crystal & symmetry & functional & result \\
\hline
Zr$_4$Fe$_2$IrRh & P4/mmm & DFT (PBEsol) & volume of the conventional unit cell (8 atoms) 132.3 Å³; volume per atom 16.54 Å³ \\
Rb$_2$AgTlF$_6$ & Fm$\bar{3}$m & DFT (PBEsol) & conventional cell volume 732.5 Å³; number of atoms in the cell 40 \\